Simulation summary

With r²SCAN+rVV10, we obtain for C<sub>10</sub>H<sub>12</sub>Br<sub>4</sub>CuN<sub>2</sub> in No. 15 a total magnetic moment per atom of 0.03 μB/atom. Calculations on CuAu-type NbIr with PBEsol + SOC yield a temperature coefficient of resistance (TCR) at 300 K of 0.35 % per K, an electrical resistivity at 77 K of 3.1 μΩ-cm, a 8 nm wire resistivity at 300 K along the best of three axes of 22 μΩ-cm, a current-weighted carrier mean free path ℓ (300 K) of 4.5 nm, a Drude momentum relaxation time at 300 K of 5.0 fs and an electron thermal conductivity k<sub>e</sub> at 300 K (WF law) of 43 W/m·K.